CuGePSe (space group R3m, No. 160)
functional: r2SCAN+rVV10
magnetic moment: 0.00 μB/formula unit

hexagonal Mn3Sn
functional: r²SCAN
magnetic moment: 0.00 μB/formula unit

Cs2BaI4 (space group R-3, No. 148)
functional: r²SCAN
magnetic moment: 0.00 μB/formula unit

SrSnSe2 (space group P4/mmm, No. 123)
functional: r2SCAN+rVV10
magnetic moment: 0.00 μB/formula unit

LaFeO3 (space group R-3c)
functional: GAM
remark: other calculations of this phase find no net moment
magnetic moment: 4.89 μB/formula unit

ScTeCl (space group Pmmn)
functional: vdW-DF3-opt2
magnetic moment: 0.00 μB/formula unit

La11BiGa20O48 (space group F222, No. 22)
functional: HSE
magnetic moment: 0.00 μB/formula unit

Sc6O (space group P-31m, No. 162)
functional: r²SCAN
magnetic moment: 0.00 μB/formula unit